DFT results

## Fe5Pt (Cmmm)
r2SCAN results
energy above hull: 27 meV/atom
cohesive energy: 4.97 eV/atom
states at Fermi level: 0.46 per eV per atom
unenhanced Sommerfeld coefficient: 6.60 mJ/(mol K²)
density: 10.43 g/cm³
formation energy with spin-orbit coupling: -0.132 eV/atom

## CsTlHg2S4 (I222)
r2SCAN, harmonic results
ratio of the lowest phonon gap's upper edge to its lower (1 if there is no gap) by r2SCAN: 1.14
zero-point energy by r2SCAN: 26.8 meV per atom
vibrational entropy at 298 K by r2SCAN: 351.2 J/(mol K)

## Ta4Fe7Si6 (Im-3m)
r2SCAN results
energy above hull: 104 meV/atom
cohesive energy: 5.78 eV/atom
states at Fermi level: 0.27 per eV per atom
unenhanced Sommerfeld coefficient: 10.9 mJ/(mol K²)
density: 9.85 g/cm³
formation energy with spin-orbit coupling: -0.341 eV/atom

## TiFeP (Pnma)
PBEsol+DMFT at 600 K with a fixed double counting results
magnetic ions' share of the states at the poorer edge of the gap by DMFT, taken as 0 if there is no gap or a wide band sets it: 0.00 %
electronic heat capacity coefficient by DMFT: 17.4 mJ/(mol K²)

## amorphous Ge23In5Te72
r2SCAN+rVV10 results
remark: a learned potential made the glass
vibrational entropy at 300 K: 5.80 k_B per atom
zero-point energy: 19.4 meV/atom

## BaCa4Cu2N4 (P4/ncc)
r2SCAN results
isochoric heat capacity (50 K): 50 J/(mol K)
isochoric heat capacity (100 K): 123 J/(mol K)
isochoric heat capacity (200 K): 202 J/(mol K)
isochoric heat capacity (298 K): 234 J/(mol K)
isochoric heat capacity (600 K): 263 J/(mol K)
isochoric heat capacity (1000 K): 270 J/(mol K)

## Sr2FeRh2 (C2/c)
r2SCAN results
energy above hull: 57 meV/atom
cohesive energy: 3.99 eV/atom
states at Fermi level: 0.46 per eV per atom
unenhanced Sommerfeld coefficient: 5.40 mJ/(mol K²)
density: 6.34 g/cm³

## Ta3CoGa2C (Fd-3m)
r2SCAN results
energy above hull: 0.0 meV/atom
cohesive energy: 6.52 eV/atom
states at Fermi level: 0.37 per eV per atom
unenhanced Sommerfeld coefficient: 6.02 mJ/(mol K²)
density: 13.15 g/cm³
formation energy with spin-orbit coupling: -0.540 eV/atom

## AuZr6N4 (Cmcm)
r2SCAN results
energy above hull: 32 meV/atom
cohesive energy: 6.71 eV/atom
states at Fermi level: 0.38 per eV per atom
unenhanced Sommerfeld coefficient: 9.8 mJ/(mol K²)
density: 8.28 g/cm³
formation energy with spin-orbit coupling: -1.567 eV/atom

## Co3Si (Pm-3m)
PBEsol+DMFT results
electronic heat capacity coefficient γ: 31.944 mJ/(mol K²)

## V2Ru3Ir3 (R-3m), 2:2 superlattice
PBEsol+DMFT results
electronic heat capacity coefficient γ: 15.784 mJ/(mol K²)

## Sc4Ag3In (R-3m)
r2SCAN results
energy above hull: 14 meV/atom
cohesive energy: 3.73 eV/atom
states at Fermi level: 0.76 per eV per atom
unenhanced Sommerfeld coefficient: 14.24 mJ/(mol K²)
density: 6.24 g/cm³

## Mg3AgZn2 (P4/mmm)
r2SCAN results
energy above hull: 45 meV/atom
cohesive energy: 1.94 eV/atom
states at Fermi level: 0.27 per eV per atom
unenhanced Sommerfeld coefficient: 3.78 mJ/(mol K²)
density: 4.90 g/cm³

## Pd2CoCuIn8 (I4/mmm)
PBEsol+DMFT results
electronic heat capacity coefficient γ: 17.71 mJ/(mol K²)

## TiNbMo6 (P4/mmm)
r2SCAN results
energy above hull: 25 meV/atom
cohesive energy: 5.72 eV/atom
states at Fermi level: 0.57 per eV per atom
unenhanced Sommerfeld coefficient: 10.72 mJ/(mol K²)
density: 9.39 g/cm³

## La3ZnSi3 (Imm2)
r2SCAN results
energy above hull: 17 meV/atom
cohesive energy: 4.65 eV/atom
states at Fermi level: 0.43 per eV per atom
unenhanced Sommerfeld coefficient: 7.14 mJ/(mol K²)
density: 5.48 g/cm³

## CrAs2 (Pnnm)
r2SCAN results
energy above hull: 0.0 meV/atom
cohesive energy: 3.35 eV/atom
states at Fermi level: 0.05 per eV per atom
unenhanced Sommerfeld coefficient: 0.33 mJ/(mol K²)
density: 6.30 g/cm³

## amorphous Sb50Se25Te25
r2SCAN+rVV10 results
remark: a learned potential made the glass
vibrational entropy at 300 K: 5.80 k_B per atom
zero-point energy: 18.8 meV/atom

## NbRuRhGe (I-4m2)
r2SCAN results
energy above hull: 53 meV/atom
cohesive energy: 5.98 eV/atom
states at Fermi level: 0.28 per eV per atom
unenhanced Sommerfeld coefficient: 2.64 mJ/(mol K²)
density: 10.42 g/cm³

## AgGa6Al3 (Cmc2_1)
r2SCAN results
energy above hull: 120 meV/atom
cohesive energy: 2.96 eV/atom
states at Fermi level: 0.28 per eV per atom
unenhanced Sommerfeld coefficient: 6.6 mJ/(mol K²)
density: 5.36 g/cm³

## BiPtSbO6 (P-31c)
r2SCAN results
vibrational entropy (50 K): 17.1 J/(mol K)
vibrational entropy (100 K): 54.0 J/(mol K)
vibrational entropy (200 K): 124.2 J/(mol K)
vibrational entropy (298 K): 185.4 J/(mol K)
vibrational entropy (600 K): 319.5 J/(mol K)
vibrational entropy (1000 K): 428.4 J/(mol K)

## BaCu6P2 (P4/mmm)
r2SCAN results
energy above hull: 2 meV/atom
cohesive energy: 3.95 eV/atom
states at Fermi level: 0.29 per eV per atom
unenhanced Sommerfeld coefficient: 6.12 mJ/(mol K²)
density: 6.69 g/cm³

## Sr2PdZnN (P21/m)
r2SCAN results
energy above hull: 72 meV/atom
cohesive energy: 3.39 eV/atom
states at Fermi level: 0.42 per eV per atom
unenhanced Sommerfeld coefficient: 5.00 mJ/(mol K²)
density: 5.33 g/cm³

## HfTi5C5 (C2/m)
r2SCAN+DMFT at 600 K with a fixed double counting results
magnetic ions' share of the states at the poorer edge of the gap by DMFT, taken as 0 if there is no gap or a wide band sets it: 0.00 %
electronic heat capacity coefficient by DMFT: 9.7 mJ/(mol K²)

## Co3Al (Pmmn)
r2SCAN results
energy above hull: 132 meV/atom
cohesive energy: 4.58 eV/atom
states at Fermi level: 0.60 per eV per atom
unenhanced Sommerfeld coefficient: 5.64 mJ/(mol K²)
density: 7.49 g/cm³

## CaMg3Ag4 (P4/mmm)
r2SCAN results
energy above hull: 42 meV/atom
cohesive energy: 2.53 eV/atom
states at Fermi level: 0.35 per eV per atom
unenhanced Sommerfeld coefficient: 6.64 mJ/(mol K²)
density: 5.68 g/cm³

## NiPd6Zn5 (Cmmm)
r2SCAN results
energy above hull: 18 meV/atom
cohesive energy: 3.55 eV/atom
states at Fermi level: 0.32 per eV per atom
unenhanced Sommerfeld coefficient: 9.0 mJ/(mol K²)
density: 10.31 g/cm³

## perovskite NdRhO3 (Pnma)
r2SCAN results
vibrational entropy (50 K): 6.5 J/(mol K)
vibrational entropy (100 K): 25.5 J/(mol K)
vibrational entropy (200 K): 67.0 J/(mol K)
vibrational entropy (298 K): 102.5 J/(mol K)
vibrational entropy (600 K): 179.0 J/(mol K)
vibrational entropy (1000 K): 240.0 J/(mol K)

## Co2RhBr8 (C2/m)
r2SCAN+U+rVV10 results
energy above hull: 112 meV/atom
states at Fermi level: 0.39 per eV per atom
unenhanced Sommerfeld coefficient: 10.2 mJ/(mol K²)
density: 4.72 g/cm³

## hexagonal RhB
PET-OMAD-S (machine-learned potential) results
lowest optical phonon at the zone centre (negative if imaginary): 201.1 cm⁻¹
mean linear thermal expansion coefficient at 300 K: 6.217 10⁻⁶/K
mean Grüneisen parameter at 300 K: 1.616
heat capacity at constant pressure at 300 K: 40.02 J/(mol K)
entropy at 298.15 K: 40.24 J/(mol K)

## Y2RuNiZn (Imm2)
PBEsol+DMFT results
electronic heat capacity coefficient γ: 9.165 mJ/(mol K²)

## CoPd6Cu (Fm-3m)
r2SCAN results
energy above hull: 30 meV/atom
cohesive energy: 4.17 eV/atom
states at Fermi level: 1.13 per eV per atom
unenhanced Sommerfeld coefficient: 21.36 mJ/(mol K²)
density: 11.12 g/cm³